Calculated properties

Rb2Ga2Sb2Se (C2/m), 121Sb Mössbauer parameters by r2SCAN+rVV10 → antimony isomer shift referenced to InSb -0.02 mm/s, quadrupolar coupling constant at the Sb nucleus 4.52 mm/s, EFG tensor eigenvalue V_zz for Sb -10.3 ×10²¹ V/m², EFG asymmetry parameter η at the Sb site 0.47
V2Ni9Sb (P4/mmm), 121Sb Mössbauer spectrum by r2SCAN meta-GGA → antimony isomer shift referenced to InSb 3.25 mm/s, quadrupolar coupling constant at the Sb nucleus -1.87 mm/s, EFG tensor eigenvalue V_zz for Sb 4.28 ×10²¹ V/m², EFG asymmetry parameter η at the Sb site 0.00
La5Sb3Br (P63/mcm), 121Sb Mössbauer spectrum by r2SCAN+rVV10 → antimony isomer shift referenced to InSb 1.33 mm/s, quadrupolar coupling constant at the Sb nucleus -2.39 mm/s, EFG tensor eigenvalue V_zz for Sb 5.46 ×10²¹ V/m², EFG asymmetry parameter η at the Sb site 0.17
Mn2Sb2O7 (Fd-3m), 121Sb Mössbauer parameters by r2SCAN meta-GGA → antimony isomer shift referenced to InSb 8.90 mm/s, quadrupolar coupling constant at the Sb nucleus -0.20 mm/s, EFG tensor eigenvalue V_zz for Sb 0.45 ×10²¹ V/m², EFG asymmetry parameter η at the Sb site 0.01
LiSbS2 (R-3), 121Sb Mössbauer parameters by r2SCAN meta-GGA → antimony isomer shift referenced to InSb -4.27 mm/s, quadrupolar coupling constant at the Sb nucleus 11.68 mm/s, EFG tensor eigenvalue V_zz for Sb -26.6 ×10²¹ V/m², EFG asymmetry parameter η at the Sb site 0.38
CoSb2F12 (P-1), 121Sb Mössbauer parameters by r2SCAN+rVV10 → antimony isomer shift referenced to InSb 9.70 mm/s, quadrupolar coupling constant at the Sb nucleus -2.25 mm/s, EFG tensor eigenvalue V_zz for Sb 5.13 ×10²¹ V/m², EFG asymmetry parameter η at the Sb site 0.24
pyrite-type PtSb2, 121Sb Mössbauer parameters by r2SCAN meta-GGA → antimony isomer shift referenced to InSb -0.26 mm/s, quadrupolar coupling constant at the Sb nucleus -2.62 mm/s, EFG tensor eigenvalue V_zz for Sb 5.97 ×10²¹ V/m², EFG asymmetry parameter η at the Sb site 0.00
Rb3PaSb3Se8 (R-3m), 121Sb Mössbauer parameters by r2SCAN+rVV10 → antimony isomer shift referenced to InSb -8.33 mm/s, quadrupolar coupling constant at the Sb nucleus -1.40 mm/s, EFG tensor eigenvalue V_zz for Sb 3.19 ×10²¹ V/m², EFG asymmetry parameter η at the Sb site 0.09